Calculated properties

We ran r²SCAN+U on orthorhombic nickel rhodium oxide (NiRhO₄) in Cmmm and found that its d ln μ/d ln V of the magnetic moment μ is 1.80 and its bulk modulus under hydrostatic loading is 170 GPa.

We ran DFT (r2SCAN) on Sc5Co2Sn in I4/mcm and found that its d ln μ/d ln V of the magnetic moment μ is 2.17 and its bulk modulus under hydrostatic loading is 73.4 GPa.